formula, symmetry, case, theory, remark, result
PtPdSi₄, P4/mmm, under 15 GPa, HISS, -, cell volume per atom 14.5 Å^3/atom
CrPt₅Sb, P4/mmm, -, DFT-r2SCAN, -, Re(ε) at 633 nm -2.8; ε″(633 nm) 33
Ga₂Cr₄O₉, P3̄c1, -, r2SCAN+U shifted to the HSE06 gap, -, direct absorption onset at α = 1 μm⁻¹ 4.35 eV; calculated onset–gap separation (E_onset − E_gap) 0.01 eV; direct absorption onset at α = 10 μm⁻¹ 4.79 eV; coefficient of direct absorption for 589 nm light 0.00 per μm; ideal PCE at 0.5 μm absorber thickness (direct transitions only) 0.0 %
Y₄GeSiTe₂, P2/m, -, r2SCAN+rVV10, -, cell volume per atom 27.3 Å^3/atom
K₂FeO₃, C2/c, -, DFT-HSE06, -, calculated energy gap 2.25 eV
YbRh₂, Fd3̄m, -, DFT-r2SCAN, -, ytterbium 5d occupation number per atom 1.9; centroid of the occupied Yb 5d PDOS (EF = 0) -2.57 eV; ytterbium 4f occupation number per atom 13.5; centroid of the occupied Yb 4f PDOS (EF = 0) -0.95 eV; rhodium 4d occupation number per atom 8.3; centroid of the occupied Rh 4d PDOS (EF = 0) -2.43 eV
BaCaMgAs2, Cmc21, -, r2SCAN + SOC, "The undoped crystal's own electrons and holes change the coefficient by 10 μV/K or more up to 10¹⁸ per cm³ at 900 K, and the second set's often at heavier doping and lower temperature too. Those values hang on the gap, and on giving electrons and holes the same relaxation time. r2SCAN usually makes a gap too narrow. HSE06 gives these bands a gap of 1.19 eV", Seebeck coefficient Sa of the undoped material at 600 K -700 μV/K; Seebeck coefficient Sa of the undoped material at 900 K -509 μV/K; intrinsic Seebeck coefficient along the b axis at 600 K -169 μV/K; intrinsic Seebeck coefficient along the b axis at 900 K -152 μV/K; undoped c-axis Seebeck coefficient at 600 K 518 μV/K; undoped c-axis Seebeck coefficient at 900 K 336 μV/K
SiTe₂, Ibam, (001) plane strained biaxially by +1.5%, DFT (LDA), without LO-TO splitting, highest-frequency Γ mode without LO–TO splitting 400 1/cm
Er₃AlC, Pm3̄m, -, DFT-r2SCAN, -, shear elastic modulus 75.2 GPa; E 176 GPa; Poisson's ratio ν 0.17; mass per unit volume 8.08 g/cm³; bulk modulus under hydrostatic loading 89.9 GPa; Ranganathan–Ostoja-Starzewski anisotropy index 0.04
MgFe2PdO6, R3, "Mg migration by the vacancy mechanism, charge: 2, path: the easiest", r2SCAN+U on a learned potential's paths, -, Em (hops between the migrating species' own sites only) 4.03 eV
Sc₂TaN₃, Pnma, -, r2SCAN+rVV10, -, net spin moment 0.00 μB/atom
HfTi2GeC4, P3m1, -, PET-OMat-S (machine-learned potential), -, "lowest zone-center optical phonon frequency (negative if imaginary) 76.59 1/cm; average lattice thermal conductivity at 300 K 22.10 W m⁻¹ K⁻¹; κL perpendicular to c at 300 K 28.75 W m⁻¹ K⁻¹; lattice thermal conductivity parallel to c (300 K) 8.784 W m⁻¹ K⁻¹; κl,avg (300 K, no isotope scattering) 23.91 W m⁻¹ K⁻¹"
La₂W₃O₁₂, C2/c, temperature: 300, "Boltzmann equation in PET-MAD, on a structure that the potential relaxed and DFT didn't", -, "orientationally averaged κph at T = 300 K from the BTE with MLIP force constants 1.20 W m⁻¹ K⁻¹; κL along the highest-κL direction (BTE, MLIP, 300 K) 1.30 W m⁻¹ K⁻¹; lattice thermal conductivity along the least conductive direction at 300 K (BTE, machine-learned potential) 1.11 W m⁻¹ K⁻¹; lattice thermal conductivity anisotropy ratio κ_max/κ_min at 300 K (BTE, machine-learned potential) 1.17; average lattice thermal conductivity without isotope scattering at 300 K from the Boltzmann transport equation with a machine-learned interatomic potential 1.21 W m⁻¹ K⁻¹; mean frequency-normalised phonon linewidth at 300 K from MLIP-based Boltzmann transport 3.71 %"
C₁₀H₂₀N₂O₆, P2₁/c, -, DFT-HSE06, -, calculated energy gap 5.38 eV
In₂O₃, R3̄, -, DFT-r2SCAN, -, net spin moment 0.00 μB/atom
Y₅AlSi₅, Cmcm, -, DFT-r2SCAN, -, average Bader charge of Y 1.52 e; average Bader charge of Al 0.58 e; average Bader charge of Si -1.63 e
AgAlTeSe, I212121, Se vacancy, DD-RSH-CAM, -, (2+/0) defect level above the top of the valence band 0.91 eV; (2+/0) defect level below the bottom of the conduction band 1.61 eV; (0/−) defect level above the top of the valence band 1.88 eV; (0/−) defect level below the bottom of the conduction band 0.63 eV; (−/2−) defect level above the top of the valence band 2.37 eV; (−/2−) defect level below the bottom of the conduction band 0.14 eV
ordered Ti₁.₅Hf₀.₅Cu, P4/mmm, -, DFT-PBEsol, -, formation energy per atom -0.04 eV/atom
SrBiS₂F, P4/nmm, "vacancy on the F sublattice, growth conditions giving the lowest defect formation energy", r2SCAN+rVV10 with HSE06 band edges, "By its imaginary polar vibration the perfect crystal would distort at 0 K, and these numbers are for the undistorted form", formation energy in the +1 charge state with the Fermi level at the valence band maximum -0.68 eV; formation energy in the 0 charge state with the Fermi level at the valence band maximum 0.54 eV
ordered YTe₀.₂₅Se₀.₇₅, P6₃/mmc, -, r2SCAN+rVV10, -, density of states at the Fermi energy including spin-orbit interaction 0.37 per eV per atom
K₃SrF₇, Cm, -, DFT-r2SCAN, -, first-neighbor distance r(F–F) 1.97 angstrom; NN Sr–F separation 2.34 angstrom; NN K–F separation 2.59 angstrom
In₃Bi₂, P3̄m1, -, HSE03, without LO-TO splitting, highest-frequency Γ mode without LO–TO splitting 105 1/cm
AgCoPtO₄, Imma, "(001) surface, outermost layer a half layer of Ag, subsurface 2 O", r2SCAN+U, -, electron work function 5.18 eV
TaMn4Ru, F-43m, -, r2SCAN+rVV10, -, calculated energy gap 0.00 eV
Tl₂BaSnTe₄, I4̄2m, -, r2SCAN+rVV10 shifted to the HSE06 gap, -, refractive index at 589 nm (E ⊥ c) 3.56; index of refraction for c-polarized light (589 nm) 3.94
ScAu₂Al₂, I4/mmm, -, DFT-r2SCAN, -, calculated band gap with SOC 0.00 eV
NiAuBi, F4̄3m, -, DFT-r2SCAN, -, avg. Bader vol. (Ni) 12.7 Å^3; avg. Bader vol. (Au) 23.3 Å^3; avg. Bader vol. (Bi) 23.3 Å^3
CuCd₂GaTe₄, I4̄, -, DFT-HSE06, -, "calculated smallest direct band-gap energy Eg,dir 1.26 eV; calculated band gap with SOC 1.00 eV; mass per unit volume 5.77 g/cm³; energy above the convex hull of competing phases 12 meV atom⁻¹"
Ag₂NiNpO₆, R3̄, -, r2SCAN+U, -, cell volume per atom 12.2 Å^3/atom
V₂SiMoC₄, P3m1, -, SCAN+rVV10, -, cell volume per atom 11.4 Å^3/atom
Zr₃O₃N₂, Cm, "substitutional Nb impurity at the Zr site, Wyckoff position 2a (0.67, 0, 0.19)", DFT-HSE06, -, (+/0) defect level above the top of the valence band 3.05 eV; (+/0) defect level below the bottom of the conduction band 0.83 eV; (0/−) defect level above the top of the valence band 3.44 eV; (0/−) defect level below the bottom of the conduction band 0.44 eV
AgScHfS₄, Imma, -, DFT-r2SCAN, -, hole eff. mass (a direction) 0.33 m₀; effective hole mass along the crystallographic c axis 0.70 m₀; hole effective mass along [010] 1.8 m₀